First-principles data

We ran DFT-r2SCAN on LuNbB4 (space group P6/mmm) and found that its interband ε2 at 0.5 eV is 19, its interband ε2 at 0.75 eV is 27, its interband ε2 at 1 eV is 32, its interband ε2 at 1.25 eV is 28, its interband ε2 at 1.5 eV is 25 and its interband ε2 at 2 eV is 22.